DFT results

formula & space group & case & functional & electronic heat capacity coefficient γ [mJ/(mol K²)] \\
\hline
rhombohedral CoSe & R$\bar{3}$m & 2D slab, 1L & PBEsol+DMFT & 5.672 \\